Simulation summary

With r²SCAN + spin-orbit coupling, we obtain for electron carriers in Ag2CdSiTe4 (I-42m, no. 121) (remark: The undoped crystal's own electrons and holes change the coefficient by 10 μV/K or more up to 10¹⁸ per cm³ at 900 K, and the second set's often at heavier doping and lower temperature too. Those values hang on the gap, and on giving electrons and holes the same relaxation time. r2SCAN usually makes a gap too narrow. HSE06 gives these bands a gap of 0.90 eV) a 300 K Seebeck coefficient when doped to 1e+18 carriers per cubic centimeter of -196 μV/K, a 300 K Seebeck coefficient when doped to 1e+19 carriers per cubic centimeter of -75 μV/K and a 300 K Seebeck coefficient when doped to 1e+20 carriers per cubic centimeter of -61 μV/K. Calculations on p-type conduction in Cs2SrV4O12 (P4/mmm, no. 123) with HSE06 + spin-orbit coupling yield a 300 K Seebeck coefficient when doped to 1e+18 carriers per cubic centimeter of 652 μV/K, a 300 K Seebeck coefficient when doped to 1e+19 carriers per cubic centimeter of 454 μV/K, a 300 K Seebeck coefficient when doped to 1e+20 carriers per cubic centimeter of 261 μV/K and a 300 K Seebeck coefficient when doped to 1e+21 carriers per cubic centimeter of 87 μV/K.